Simulation summary

[r2SCAN shifted to the HSE06 gap] CuSrTeF (P4/nmm): theoretical onset above band gap = 0.38 eV, onset of direct absorption at 10 per μm = 3.43 eV, direct absorption at 589 nm = 0.00 per μm, efficiency of an ideal solar cell 0.5 μm thick by direct absorption = 5.5 %
[r2SCAN+rVV10 shifted to the HSE06 gap] PuAuRbSe3 (Cmcm): theoretical onset above band gap = 0.38 eV, onset of direct absorption at 10 per μm = 1.36 eV, efficiency of an ideal solar cell 0.5 μm thick by direct absorption = 12.4 %
[r2SCAN+rVV10 shifted to the HSE06 gap] C6H5NO7PbS (P-1): theoretical onset above band gap = 0.11 eV, onset of direct absorption at 10 per μm = 3.01 eV, direct absorption at 589 nm = 0.00 per μm, efficiency of an ideal solar cell 0.5 μm thick by direct absorption = 4.5 %
[r2SCAN+rVV10 shifted to the HSE06 gap] K2LiCuCl6 (P21/c): theoretical onset above band gap = 0.09 eV, onset of direct absorption at 10 per μm = 1.90 eV, direct absorption at 589 nm = 58 per μm, efficiency of an ideal solar cell 0.5 μm thick by direct absorption = 28.7 %
[r2SCAN+U shifted to the HSE06 gap] MnAgHF6 (P1): theoretical onset above band gap = 0.00 eV, onset of direct absorption at 10 per μm = 1.69 eV, efficiency of an ideal solar cell 0.5 μm thick by direct absorption = 30.2 %
[r2SCAN shifted to the HSE06 gap] LaCe2CuN4 (Cmcm): theoretical onset above band gap = 0.04 eV, onset of direct absorption at 10 per μm = 2.03 eV, direct absorption at 589 nm = 12 per μm, efficiency of an ideal solar cell 0.5 μm thick by direct absorption = 24.8 %
[r2SCAN+U+rVV10 shifted to the HSE06 gap] Tl2FeCl3F (Immm): theoretical onset above band gap = 0.72 eV, onset of direct absorption at 10 per μm = 4.46 eV, direct absorption at 589 nm = 0.00 per μm, efficiency of an ideal solar cell 0.5 μm thick by direct absorption = 1.1 %
[r2SCAN shifted to the HSE06 gap] Pu3AgK2O12 (C2/m): theoretical onset above band gap = 0.09 eV, onset of direct absorption at 10 per μm = 2.76 eV, direct absorption at 589 nm = 0.88 per μm, efficiency of an ideal solar cell 0.5 μm thick by direct absorption = 19.2 %
[r2SCAN+rVV10 shifted to the HSE06 gap] BiTl3O3 (P21/m): theoretical onset above band gap = 0.12 eV, onset of direct absorption at 10 per μm = 2.22 eV, direct absorption at 589 nm = 7.6 per μm, efficiency of an ideal solar cell 0.5 μm thick by direct absorption = 25.9 %
[r2SCAN+rVV10 shifted to the HSE06 gap] GaInS3 (P1): theoretical onset above band gap = 0.23 eV, onset of direct absorption at 10 per μm = 3.47 eV, direct absorption at 589 nm = 1.5 per μm, efficiency of an ideal solar cell 0.5 μm thick by direct absorption = 21.1 %
[r2SCAN+U shifted to the HSE06 gap] HfCr2Sr3O9 (C2): theoretical onset above band gap = 0.23 eV, onset of direct absorption at 10 per μm = 2.70 eV, direct absorption at 589 nm = 0.00 per μm, efficiency of an ideal solar cell 0.5 μm thick by direct absorption = 9.8 %
[r2SCAN+rVV10 shifted to the HSE06 gap] SrY2Te4 (Pnma): theoretical onset above band gap = 0.69 eV, onset of direct absorption at 10 per μm = 2.66 eV, direct absorption at 589 nm = 0.89 per μm, efficiency of an ideal solar cell 0.5 μm thick by direct absorption = 15.0 %
[r2SCAN+rVV10 shifted to the HSE06 gap] Cs5AuBi2 (R-3m): theoretical onset above band gap = 0.57 eV, onset of direct absorption at 10 per μm = 1.92 eV, direct absorption at 589 nm = 23 per μm, efficiency of an ideal solar cell 0.5 μm thick by direct absorption = 17.2 %
[r2SCAN+rVV10 shifted to the HSE06 gap] Ca6AsP2I3 (C2/m): theoretical onset above band gap = 0.34 eV, onset of direct absorption at 10 per μm = 2.95 eV, direct absorption at 589 nm = 0.00 per μm, efficiency of an ideal solar cell 0.5 μm thick by direct absorption = 8.5 %
[r2SCAN+rVV10 shifted to the HSE06 gap] Cs2SnI3Cl (Immm): theoretical onset above band gap = 0.00 eV, onset of direct absorption at 10 per μm = 2.02 eV, direct absorption at 589 nm = 10 per μm, efficiency of an ideal solar cell 0.5 μm thick by direct absorption = 33.6 %
[r2SCAN shifted to the HSE06 gap + spin-orbit coupling] Au3FrS2 (P-3m1): theoretical onset above band gap = 0.06 eV, onset of direct absorption at 10 per μm = 3.16 eV, direct absorption at 589 nm = 0.00 per μm, efficiency of an ideal solar cell 0.5 μm thick by direct absorption = 10.3 %
[r2SCAN+rVV10 shifted to the HSE06 gap] CdCu2I2Br2 (P2): theoretical onset above band gap = 0.06 eV, onset of direct absorption at 10 per μm = 3.58 eV, direct absorption at 589 nm = 0.00 per μm, efficiency of an ideal solar cell 0.5 μm thick by direct absorption = 13.9 %
[r2SCAN shifted to the HSE06 gap] Na4CuAgAs2 (C2/m): theoretical onset above band gap = 0.28 eV, onset of direct absorption at 10 per μm = 1.74 eV, direct absorption at 589 nm = 29 per μm, efficiency of an ideal solar cell 0.5 μm thick by direct absorption = 27.7 %
[r2SCAN shifted to the HSE06 gap + spin-orbit coupling] YbTaF7 (P21/m): theoretical onset above band gap = 0.00 eV, onset of direct absorption at 10 per μm = 1.37 eV
[r2SCAN shifted to the HSE06 gap + spin-orbit coupling] TcFrF8 (P4/nmm): theoretical onset above band gap = 0.36 eV, onset of direct absorption at 10 per μm = 3.67 eV, direct absorption at 589 nm = 0.00 per μm, efficiency of an ideal solar cell 0.5 μm thick by direct absorption = 5.5 %
[r2SCAN+rVV10 shifted to the HSE06 gap] Sr2RaSb2 (P-3m1): theoretical onset above band gap = 0.20 eV, onset of direct absorption at 10 per μm = 2.43 eV, direct absorption at 589 nm = 3.1 per μm, efficiency of an ideal solar cell 0.5 μm thick by direct absorption = 18.9 %
[r2SCAN+rVV10 shifted to the HSE06 gap] Rb5CuP2 (R-3m): theoretical onset above band gap = 0.71 eV, onset of direct absorption at 10 per μm = 2.57 eV, direct absorption at 589 nm = 0.36 per μm, efficiency of an ideal solar cell 0.5 μm thick by direct absorption = 12.4 %
[r2SCAN+rVV10 shifted to the HSE06 gap] PaHo3K3S8 (R-3m) (remark: 4f levels left out): theoretical onset above band gap = 0.17 eV, onset of direct absorption at 10 per μm = 4.65 eV, direct absorption at 589 nm = 1.9 per μm, efficiency of an ideal solar cell 0.5 μm thick by direct absorption = 15.7 %
[r2SCAN shifted to the HSE06 gap] CrN2 (P-6m2): theoretical onset above band gap = 0.45 eV, onset of direct absorption at 10 per μm = 1.51 eV, direct absorption at 589 nm = 28 per μm, efficiency of an ideal solar cell 0.5 μm thick by direct absorption = 11.4 %
[r2SCAN+rVV10 shifted to the HSE06 gap] LiNb6Cl19 (Pmma): theoretical onset above band gap = 0.08 eV, onset of direct absorption at 10 per μm = 1.98 eV, direct absorption at 589 nm = 15 per μm, efficiency of an ideal solar cell 0.5 μm thick by direct absorption = 22.8 %
[r2SCAN+rVV10 shifted to the HSE06 gap] TmHo2Rb3Te6 (C2/m) (remark: 4f levels left out): theoretical onset above band gap = 1.01 eV, onset of direct absorption at 10 per μm = 3.03 eV, direct absorption at 589 nm = 0.00 per μm, efficiency of an ideal solar cell 0.5 μm thick by direct absorption = 3.0 %
[r2SCAN+rVV10 shifted to the HSE06 gap] Au2CsAs (Cmcm): theoretical onset above band gap = 0.17 eV, onset of direct absorption at 10 per μm = 1.95 eV, efficiency of an ideal solar cell 0.5 μm thick by direct absorption = 25.6 %
[r2SCAN shifted to the HSE06 gap] LiNaAs2S4 (P1): theoretical onset above band gap = 0.07 eV, onset of direct absorption at 10 per μm = 2.67 eV, direct absorption at 589 nm = 0.00 per μm, efficiency of an ideal solar cell 0.5 μm thick by direct absorption = 17.4 %
[r2SCAN+rVV10 shifted to the HSE06 gap] NaTl3Ce2S6 (C2/m): theoretical onset above band gap = 0.34 eV, onset of direct absorption at 10 per μm = 2.26 eV, direct absorption at 589 nm = 5.1 per μm, efficiency of an ideal solar cell 0.5 μm thick by direct absorption = 21.5 %
[r2SCAN shifted to the HSE06 gap] Tl2Li2SeS3 (C2): theoretical onset above band gap = 0.07 eV, onset of direct absorption at 10 per μm = 2.64 eV, direct absorption at 589 nm = 2.6 per μm, efficiency of an ideal solar cell 0.5 μm thick by direct absorption = 21.7 %
[r2SCAN+U shifted to the HSE06 gap] K2VW3O12 (C2/m): theoretical onset above band gap = 0.13 eV, onset of direct absorption at 10 per μm = 4.02 eV, direct absorption at 589 nm = 0.00 per μm, efficiency of an ideal solar cell 0.5 μm thick by direct absorption = 5.4 %
[r2SCAN+U+rVV10 shifted to the HSE06 gap] Mo2WCl12 (P-31m): theoretical onset above band gap = 0.13 eV, onset of direct absorption at 10 per μm = 2.29 eV, direct absorption at 589 nm = 5.5 per μm, efficiency of an ideal solar cell 0.5 μm thick by direct absorption = 26.5 %